rutile germanium dioxide; B3LYP; theoretical bandgap energy: 3.7 eV; vs expt.: band gap 4.68 eV (rutile)